First-principles data

Ni(SCN)2 (C2/m, #12) / r2SCAN+rVV10 / principal component of the electric field gradient at the nickel site: -6.51 ×10²¹ V/m² / asymmetry parameter η of the Ni EFG tensor: 0.05 / Ni NQCC (absolute value): 25.5 MHz / position of the highest-frequency peak in the nickel NQR spectrum: 12.7 MHz / principal component of the electric field gradient at the carbon site: -2.98 ×10²¹ V/m² / asymmetry parameter η of the C EFG tensor: 0.03
TlY2PuO8 (Cmmm) / r2SCAN meta-GGA / principal component of the electric field gradient at the thallium site: -56.0 ×10²¹ V/m² / asymmetry parameter η of the Tl EFG tensor: 0.41 / principal component of the electric field gradient at the yttrium site: -7.01 ×10²¹ V/m² / asymmetry parameter η of the Y EFG tensor: 0.56
Fr2NaTlI6 (Fm-3m, #225) / r2SCAN+rVV10 / principal component of the electric field gradient at the francium site: 0.00 ×10²¹ V/m² / principal component of the electric field gradient at the sodium site: 0.00 ×10²¹ V/m² / principal component of the electric field gradient at the thallium site: 0.00 ×10²¹ V/m² / principal component of the electric field gradient at the iodine site: 44.2 ×10²¹ V/m² / asymmetry parameter η of the I EFG tensor: 0.00 / I NQCC (absolute value): 736 MHz
AcBiTiO6 (P-31c, #163) / r2SCAN meta-GGA / principal component of the electric field gradient at the titanium site: 0.17 ×10²¹ V/m² / asymmetry parameter η of the Ti EFG tensor: 0.00 / Ti NQCC (absolute value): 1.01 MHz / position of the highest-frequency peak in the titanium NQR spectrum: 0.217 MHz / principal component of the electric field gradient at the oxygen site: 7.34 ×10²¹ V/m² / asymmetry parameter η of the O EFG tensor: 0.26
Ca2Y3NpN6 (C2/m, #12) / r2SCAN meta-GGA / principal component of the electric field gradient at the calcium site: -1.03 ×10²¹ V/m² / asymmetry parameter η of the Ca EFG tensor: 0.29 / Ca NQCC (absolute value): 1.01 MHz / position of the highest-frequency peak in the calcium NQR spectrum: 0.215 MHz
SnSe2 (Fd-3m, #227) / r2SCAN+rVV10 / principal component of the electric field gradient at the tin site: -0.157 ×10²¹ V/m² / asymmetry parameter η of the Sn EFG tensor: 0.00 / principal component of the electric field gradient at the selenium site: -9.51 ×10²¹ V/m² / asymmetry parameter η of the Se EFG tensor: 0.00
Y4GeCSb (Cmcm, #63) / r2SCAN meta-GGA / principal component of the electric field gradient at the germanium site: -5.66 ×10²¹ V/m² / asymmetry parameter η of the Ge EFG tensor: 0.04 / Ge NQCC (absolute value): 26.8 MHz / position of the highest-frequency peak in the germanium NQR spectrum: 4.47 MHz / principal component of the electric field gradient at the carbon site: 0.97 ×10²¹ V/m² / asymmetry parameter η of the C EFG tensor: 0.00
Ir2Si (Pnma, #62) / r2SCAN meta-GGA / principal component of the electric field gradient at the silicon site: 1.89 ×10²¹ V/m² / asymmetry parameter η of the Si EFG tensor: 0.40
La2Pt4In3Si (P-4m2) / r2SCAN meta-GGA / principal component of the electric field gradient at the lanthanum site: 1.12 ×10²¹ V/m² / asymmetry parameter η of the La EFG tensor: 0.30 / La NQCC (absolute value): 5.60 MHz / position of the highest-frequency peak in the lanthanum NQR spectrum: 1.19 MHz / principal component of the electric field gradient at the silicon site: -1.14 ×10²¹ V/m² / asymmetry parameter η of the Si EFG tensor: 0.00
LaNi4Zn2 (I4/mmm) / r2SCAN meta-GGA / principal component of the electric field gradient at the lanthanum site: -13.4 ×10²¹ V/m² / asymmetry parameter η of the La EFG tensor: 0.00 / La NQCC (absolute value): 66.9 MHz / position of the highest-frequency peak in the lanthanum NQR spectrum: 14.3 MHz / principal component of the electric field gradient at the nickel site: 4.02 ×10²¹ V/m² / asymmetry parameter η of the Ni EFG tensor: 0.16
LaPd2Au2Zn (Cmmm, #65) / r2SCAN meta-GGA / principal component of the electric field gradient at the lanthanum site: 12.9 ×10²¹ V/m² / asymmetry parameter η of the La EFG tensor: 0.23 / La NQCC (absolute value): 64.4 MHz / position of the highest-frequency peak in the lanthanum NQR spectrum: 13.7 MHz / principal component of the electric field gradient at the palladium site: 9.67 ×10²¹ V/m² / asymmetry parameter η of the Pd EFG tensor: 0.55
HfPdIn5 (P4/mmm, #123) / r2SCAN meta-GGA / principal component of the electric field gradient at the hafnium site: -7.02 ×10²¹ V/m² / asymmetry parameter η of the Hf EFG tensor: 0.00 / Hf NQCC (absolute value): 572 MHz / position of the highest-frequency peak in the hafnium NQR spectrum: 123 MHz
BaSrRu2O8 (R-3, #148) / r2SCAN meta-GGA / principal component of the electric field gradient at the barium site: -12.6 ×10²¹ V/m² / asymmetry parameter η of the Ba EFG tensor: 0.00 / Ba NQCC (absolute value): 72.0 MHz / position of the highest-frequency peak in the barium NQR spectrum: 36.0 MHz / principal component of the electric field gradient at the strontium site: 0.30 ×10²¹ V/m² / asymmetry parameter η of the Sr EFG tensor: 0.00
K3Hg2SbO6 (C2/m) / r2SCAN meta-GGA / principal component of the electric field gradient at the antimony site: -22.5 ×10²¹ V/m² / asymmetry parameter η of the Sb EFG tensor: 0.03 / Sb NQCC (absolute value): 295 MHz / position of the highest-frequency peak in the antimony NQR spectrum: 88.6 MHz
Sr2PdPt4As3 (P-4m2) / r2SCAN meta-GGA / principal component of the electric field gradient at the strontium site: 0.65 ×10²¹ V/m² / asymmetry parameter η of the Sr EFG tensor: 0.93 / Sr NQCC (absolute value): 4.80 MHz / position of the highest-frequency peak in the strontium NQR spectrum: 0.741 MHz
MgCl2·2H2O (C2/m, #12) / r2SCAN+rVV10 / principal component of the electric field gradient at the chlorine site: 3.04 ×10²¹ V/m² / asymmetry parameter η of the Cl EFG tensor: 0.89 / Cl NQCC (absolute value): 6.00 MHz / position of the highest-frequency peak in the chlorine NQR spectrum: 3.37 MHz
Pt8GaSi2 (C2/m, #12) / r2SCAN meta-GGA / principal component of the electric field gradient at the gallium site: 0.91 ×10²¹ V/m² / asymmetry parameter η of the Ga EFG tensor: 0.91 / Ga NQCC (absolute value): 3.78 MHz / position of the highest-frequency peak in the gallium NQR spectrum: 2.14 MHz / principal component of the electric field gradient at the silicon site: -0.64 ×10²¹ V/m² / asymmetry parameter η of the Si EFG tensor: 0.32
NaPtTeO6 (P-31c, #163) / r2SCAN meta-GGA / principal component of the electric field gradient at the sodium site: -0.41 ×10²¹ V/m² / asymmetry parameter η of the Na EFG tensor: 0.01 / Na NQCC (absolute value): 1.03 MHz / position of the highest-frequency peak in the sodium NQR spectrum: 0.514 MHz / principal component of the electric field gradient at the tellurium site: 8.18 ×10²¹ V/m² / asymmetry parameter η of the Te EFG tensor: 0.01
Pd4Pt5Ag2 (C2/m) / r2SCAN meta-GGA / principal component of the electric field gradient at the silver site: 0.83 ×10²¹ V/m² / asymmetry parameter η of the Ag EFG tensor: 0.61
V2FeNi (P4/mmm, #123) / r2SCAN meta-GGA / principal component of the electric field gradient at the nickel site: -0.51 ×10²¹ V/m² / asymmetry parameter η of the Ni EFG tensor: 0.00 / Ni NQCC (absolute value): 2.00 MHz / position of the highest-frequency peak in the nickel NQR spectrum: 1.00 MHz
Cs2CeW3O12 (R-3m, #166) / r2SCAN meta-GGA / principal component of the electric field gradient at the tungsten site: -25.3 ×10²¹ V/m² / asymmetry parameter η of the W EFG tensor: 0.37
Cs2MgBr3Cl (Immm, #71) / r2SCAN+rVV10 / principal component of the electric field gradient at the cesium site: 0.46 ×10²¹ V/m² / asymmetry parameter η of the Cs EFG tensor: 0.41 / Cs NQCC (absolute value): 0.038 MHz / position of the highest-frequency peak in the cesium NQR spectrum: 0.008 MHz / principal component of the electric field gradient at the magnesium site: -0.47 ×10²¹ V/m² / asymmetry parameter η of the Mg EFG tensor: 0.86
NiCo2IrSe8 (P2/m, #10) / r2SCAN meta-GGA / principal component of the electric field gradient at the nickel site: 1.61 ×10²¹ V/m² / Ni NQCC (absolute value): 6.32 MHz / position of the highest-frequency peak in the nickel NQR spectrum: 3.16 MHz / principal component of the electric field gradient at the cobalt site: 1.77 ×10²¹ V/m² / asymmetry parameter η of the Co EFG tensor: 0.62
NiSn (P6/mmm, #191) / r2SCAN meta-GGA / principal component of the electric field gradient at the nickel site: -3.41 ×10²¹ V/m² / asymmetry parameter η of the Ni EFG tensor: 0.42 / Ni NQCC (absolute value): 13.3 MHz / position of the highest-frequency peak in the nickel NQR spectrum: 6.86 MHz
Ba2CrTaS6 (R-3m, #166) / r2SCAN meta-GGA / principal component of the electric field gradient at the chromium site: -0.54 ×10²¹ V/m² / asymmetry parameter η of the Cr EFG tensor: 0.16 / Cr NQCC (absolute value): 1.96 MHz / position of the highest-frequency peak in the chromium NQR spectrum: 0.985 MHz
MgRhPtSn (I-4m2, #119) / r2SCAN meta-GGA / principal component of the electric field gradient at the magnesium site: -0.72 ×10²¹ V/m² / asymmetry parameter η of the Mg EFG tensor: 0.00 / Mg NQCC (absolute value): 3.46 MHz / position of the highest-frequency peak in the magnesium NQR spectrum: 1.04 MHz / principal component of the electric field gradient at the rhodium site: 2.80 ×10²¹ V/m² / asymmetry parameter η of the Rh EFG tensor: 0.00
Nb3Rh2Pt (P4/mmm, #123) / r2SCAN meta-GGA / principal component of the electric field gradient at the rhodium site: 3.47 ×10²¹ V/m² / asymmetry parameter η of the Rh EFG tensor: 0.00
SrTiRh (P4/nmm) / r2SCAN meta-GGA / principal component of the electric field gradient at the strontium site: 1.12 ×10²¹ V/m² / asymmetry parameter η of the Sr EFG tensor: 0.00 / Sr NQCC (absolute value): 8.29 MHz / position of the highest-frequency peak in the strontium NQR spectrum: 1.38 MHz / principal component of the electric field gradient at the titanium site: 2.78 ×10²¹ V/m² / asymmetry parameter η of the Ti EFG tensor: 0.00
Ti6C3O2N (C2/m) / r2SCAN meta-GGA / principal component of the electric field gradient at the oxygen site: -0.51 ×10²¹ V/m² / asymmetry parameter η of the O EFG tensor: 0.34 / O NQCC (absolute value): 0.318 MHz / position of the highest-frequency peak in the oxygen NQR spectrum: 0.093 MHz / principal component of the electric field gradient at the nitrogen site: -0.45 ×10²¹ V/m² / asymmetry parameter η of the N EFG tensor: 0.70
Y6Ge3TeS2 (C2/m, #12) / r2SCAN+rVV10 / principal component of the electric field gradient at the tellurium site: -4.76 ×10²¹ V/m² / asymmetry parameter η of the Te EFG tensor: 0.81 / principal component of the electric field gradient at the sulfur site: -1.23 ×10²¹ V/m² / asymmetry parameter η of the S EFG tensor: 0.62 / S NQCC (absolute value): 2.06 MHz / position of the highest-frequency peak in the sulfur NQR spectrum: 1.09 MHz
SrRh2Ga2B (P4/mmm, #123) / r2SCAN meta-GGA / principal component of the electric field gradient at the gallium site: -2.31 ×10²¹ V/m² / asymmetry parameter η of the Ga EFG tensor: 0.00 / Ga NQCC (absolute value): 9.57 MHz / position of the highest-frequency peak in the gallium NQR spectrum: 4.79 MHz / principal component of the electric field gradient at the boron site: 1.88 ×10²¹ V/m² / asymmetry parameter η of the B EFG tensor: 0.00
Ta4Nb3Rh (P4/mmm, #123) / r2SCAN meta-GGA / principal component of the electric field gradient at the rhodium site: -11.5 ×10²¹ V/m² / asymmetry parameter η of the Rh EFG tensor: 0.00